- In3AlO6 (space group R-3): r²SCAN Pugh's ratio B/G 2.31, longitudinal sound velocity vL 6.60 km/s, shear wave velocity 3.46 km/s, average sound velocity 3.87 km/s, θD 505 K, minimal lattice thermal conductivity (k_min) 1.4 W/(m·K)